First-principles data

At the r2SCAN+U level, FeGaF5 in Immm shows a maximum spin moment within an atomic sphere of 3.41 Bohr magnetons. According to r²SCAN, V5Mo4Ni in P4/mmm has an unscreened Drude plasma energy of 5.02 eV, a smallest principal Drude plasma energy ħω_p of 4.08 eV, a lowest plasmon energy of 11.55 eV, a Q_LSP (−ε′/ε″) at 633 nm of 0.15, a solar absorptance of an opaque sample of 33 % and a visible light transmittance of a 10 nm film of 16 %. According to SevenNet-0 (machine-learned potential), GaTaO4 (gallium orthotantalate) in Immm has a volume per atom of 11 Å³ per atom. According to r²SCAN, SrCaZn in I4mm has an absorption cross section per unit volume of a small sphere in water from 400 to 700 nm of 53 μm²/μm³ and an absorption cross section per unit volume of a small sphere in water from 700 to 1350 nm of 6.6 μm²/μm³. According to r²SCAN, LiLaS2 in P2_1/c has a formation energy per atom of -2.1 eV/atom. At the r2SCAN+rVV10 level, Fm-3m NiSi2(111) on P63/mmc WS2(0001) shows a shortest film–substrate distance of 3.14 Å and an interface dipole of -0.0456 eV. According to r²SCAN, v_{Ge} (q = 0) (site 2 of 2) in Mg2Ge (dimagnesium germanide) in P31m (27-atom cell) has an avg. 1NN radial relaxation around the defect (+ outward, − inward) of 0.043 Å and a largest atomic shift in the host crystal of 0.364 Å. At the r²SCAN level, ScMgNi5 in R-3m (remark: the magnetic order is undecided) shows a largest atom-resolved magnetic moment of 0.52 Bohr magnetons, a magnetisation μ0M of 0.16 T, a spin polarization ratio at the Fermi energy (absolute value) of 38 % and an energy of the lowest non-ferromagnetic order relative to the ferromagnetic state of 0.0 meV per magnetic atom.